Simulation summary

Calculations on Hg-site Ir (Ir_{Hg}) in monoclinic In₂HgCu₂S₅ [Cm] with the study of a defect (r²SCAN, along one configuration coordinate) yield a full width at half-maximum (FWHM) of the defect-related PL band at 300 K of 0.21 eV and a total Huang-Rhys (HR) factor of the defect centre of 5.4.